Simulation summary

BiMn2O5 [Pbam] | LDA | unit-cell volume (32 atoms): 347.5 Å³ | volume per atom: 10.86 Å³
CrB4 [Immm] | PBEsol | volume of the conventional unit cell (Z = 2): 72.77 Å³ | volume per atom: 7.277 Å³
RbScCr2O8 [Pnma] | r²SCAN | unit cell volume: 739.7 Å³ | number of formula units Z: 4
AgPbSeF [P4/nmm] | r2SCAN+rVV10 | cell volume V: 158.9 Å³ | number of atoms in the cell: 8